Computed values

DFT-r2SCAN run on Mn3Co4Si (I4/mmm) finished: volume of the unit cell (Z = 2) = 178.9 Å³
DFT-PBEsol run on TaTi2InB (P4/mmm) finished: volume of the unit cell (5 atoms) = 79.81 Å³, volume per atom = 15.96 Å³
optB86b-vdW run on C54 TiGe2 (Fddd) finished: volume of the unit cell = 380.1 Å³, number of formula units Z = 8
DFT-PBEsol run on MgZn2Sb2 (P-3m1) finished: cell volume V (5 atoms) = 114.8 Å³, volume per atom = 22.96 Å³
DFT-PBEsol run on ordered Mg0.5Cd0.5Se (Pc) finished: unit cell volume = 205.7 Å³, number of atoms in the cell = 8
DFT-PBEsol run on As3SbSe3Te3 (Cm) finished: volume of the conventional unit cell = 516.5 Å³, number of atoms in the cell = 20
DFT-r2SCAN run on Nb3WTi2C6 (P-3m1) finished: cell volume V (12 atoms) = 128.8 Å³, volume per atom = 10.74 Å³
DFT-r2SCAN run on Li2CoOSe (Pmma) finished: volume of the unit cell = 122.4 Å³, number of atoms in the cell = 10
GAM run on MnCo3 (R-3m) finished: volume of the unit cell (hexagonal axes, 36 atoms) = 433.5 Å³
DFT-PBEsol run on Ti2MoNiSi4 (Pm) finished: unit cell volume = 111.2 Å³, number of atoms in the cell = 8, volume per atom = 13.90 Å³
DFT-r2SCAN run on ScHf5N5 (C2/m) finished: conventional cell volume (Z = 2) = 276.1 Å³
r2SCAN+D3(BJ) run on Sb2Sc2Se3Te3 (R3m) finished: unit-cell volume (hexagonal axes) = 835.6 Å³, number of formula units Z = 3, volume per atom = 27.85 Å³